First-principles data

Re₂Sc (P6₃/mmc)
functional: DFT (r2SCAN)
cell volume (Z = 4): 205.6 Å³

HfSi₂N₄ (Cc)
functional: DFT-PBE
cell volume (Z = 4): 305.5 Å³

PdMgF₆ (R-3)
functional: DFT (r2SCAN)
cell volume (hexagonal axes, Z = 3): 287.8 Å³

AgRu (P3m1)
functional: SevenNet-l3i5 (machine-learned potential)
cell volume: 95.31 Å³
number of formula units Z: 3
volume per atom: 15.89 Å³